DFT results

SiSSe in C2/m, -4.5% biaxial strain in the (001) plane, other dimensions held | rVV10 | softest optical mode frequency at q = 0 (negative if unstable) 72.10 cm-1
ordered Zr₀.₅Ti₁.₅N in Imma, under an applied pressure of 4 GPa | PET-OMat-S (machine-learned potential) | softest optical mode frequency at q = 0 (negative if unstable) -151.6 cm-1
intermetallic La₂PdCu in P4/mmm | DFT-PBEsol | softest optical mode frequency at q = 0 (negative if unstable) 49.44 cm-1
scandium hafnium oxide Sc₂Hf₂O₇ in C2/m | hybrid DFT (HSE06) | softest optical mode frequency at q = 0 (negative if unstable) 47.10 cm-1
strontium gold arsenide SrAuAs in P6̄m2, at the lattice parameters of SrAuP | SevenNet-l3i5 (machine-learned potential) | softest optical mode frequency at q = 0 (negative if unstable) 25.09 cm-1
intermetallic Ta₄Mo in R3̄m | hybrid DFT (HSE06) | softest optical mode frequency at q = 0 (negative if unstable) 121.6 cm-1
NaBaAgHfSe4 in I-4 | DFT-PBEsol | softest optical mode frequency at q = 0 (negative if unstable) 24.41 cm-1
palladium silver telluride PdAg₂Te in Cmcm | DFT-PBEsol | softest optical mode frequency at q = 0 (negative if unstable) -44.54 cm-1
D022 TaPd3 in I4/mmm, +3% biaxial strain in the (001) plane, other dimensions held | EAM (force field) | softest optical mode frequency at q = 0 (negative if unstable) 89.42 cm-1
PdF4 in Fdd2 | r2SCAN+D3(BJ)-ATM | softest optical mode frequency at q = 0 (negative if unstable) 73.08 cm-1 | average high-frequency dielectric constant 4.100 | mean long-wavelength refractive index 2.025
langasite-type Sr₃Al₃Si₂NbO₁₄ | CHGNet 0.3.0+D3(BJ) (machine-learned potential) | softest optical mode frequency at q = 0 (negative if unstable) 73.70 cm-1
aluminum gold boride AlAuB₄ in P6/mmm | MACE-MPA-0 (machine-learned potential) | softest optical mode frequency at q = 0 (negative if unstable) -134.2 cm-1
ordered Ge₀.₃₇₅Si₀.₆₂₅ in I4̄2m | DFT-PBEsol | softest optical mode frequency at q = 0 (negative if unstable) 101.9 cm-1
Sr2HfPtO6 in C2/m, +3% biaxial strain in the (001) plane, other dimensions held | DFT (r2SCAN) | softest optical mode frequency at q = 0 (negative if unstable) 34.60 cm-1 | average high-frequency dielectric constant 5.229 | mean long-wavelength refractive index 2.287
lanthanum nickel palladium arsenide LaNiPdAs₂ in I4̄m2 | rev-vdW-DF2 | softest optical mode frequency at q = 0 (negative if unstable) -34.06 cm-1
intermetallic TaMo₆ in R3̄m | DFT (r2SCAN) | softest optical mode frequency at q = 0 (negative if unstable) 158.0 cm-1
zirconium niobium aluminum carbide ZrNbAlC in P6₃mc | SevenNet-0 (machine-learned potential) | softest optical mode frequency at q = 0 (negative if unstable) 50.21 cm-1
ScNbGe in P4/nmm | hybrid DFT (HSE06) | softest optical mode frequency at q = 0 (negative if unstable) 125.3 cm-1
yttrium nickel telluride Y₅NiTe₄ in I4/m | DFT (r2SCAN) | softest optical mode frequency at q = 0 (negative if unstable) -52.27 cm-1
HfSi₅C₆ in R3, under biaxial strain of +3% in the (0001) plane, other dimensions fixed | DFT-PBEsol | softest optical mode frequency at q = 0 (negative if unstable) 114.1 cm-1 | average high-frequency dielectric constant 8.904 | mean long-wavelength refractive index 2.984 | birefringence (n_e − n_o) 0.078
Al₅P₂As₂Sb in Imm2, under an applied pressure of 6 GPa | DFT-PBEsol | softest optical mode frequency at q = 0 (negative if unstable) 46.37 cm-1 | lattice thermal conductivity (κ_xx + κ_yy + κ_zz)/3 at room temperature 16.44 W/m·K | orientation-averaged phonon thermal conductivity at room temperature for isotopically pure material 16.52 W/m·K
intermetallic YRh₂Ga₃ in P6/mmm | PET-MAD-S 1.6 (machine-learned potential) | softest optical mode frequency at q = 0 (negative if unstable) 60.23 cm-1
intermetallic Mg₃Cu₂In in P4/mmm, under biaxial strain of +1.5% in the (001) plane, other dimensions fixed | hybrid DFT (HSE06) (remark: doubtful: this method may have relaxed the cell to another structure than the given one) | softest optical mode frequency at q = 0 (negative if unstable) 63.28 cm-1
SrMgS₂O₈ in P3̄m1 | DFT-PBEsol | softest optical mode frequency at q = 0 (negative if unstable) -50.07 cm-1 | average high-frequency dielectric constant 2.549 | mean long-wavelength refractive index 1.597 | birefringence (n_e − n_o) -0.032